Calculated properties

At the r2SCAN+rVV10 level, U2TlCs3Te6 (C2/m) shows a spin polarisation of current of 100 %. According to r2SCAN meta-GGA, RhAcPO (P4/nmm) has a spin polarisation of current of 30 %.